{"formula": "Fe3B2", "sg": "P4/mbm", "case": "(101) facet, 6.3 Å film", "xc": "DFT-PBEsol", "magnetization M [μB per atom]": 1.03}
{"formula": "SbTe5", "sg": "P2/m", "xc": "rev-vdW-DF2", "magnetization M [μB per atom]": 0.00}
{"formula": "PbSe2", "sg": "Pa-3", "xc": "r²SCAN+rVV10", "magnetization M [μB per atom]": 0.00}
{"formula": "Na2MnF6", "sg": "P-31m", "case": "spins alternating (11-20) planes", "xc": "PBEsol+SOC", "magnetization M [μB per atom]": 0.00}